Calculations on interstitial B in amorphous HfO2 (mean over sites) with DFT-HSE06 (remark: this method missed its lab check; a learned potential made the glass) yield a vertical level above valence band (charge +2 to +3) of 1.97 eV, a vertical level below conduction band (charge +2 to +3) of 3.69 eV, a vertical level above valence band (charge +1 to +2) of 1.24 eV and a vertical level below conduction band (charge +1 to +2) of 4.42 eV.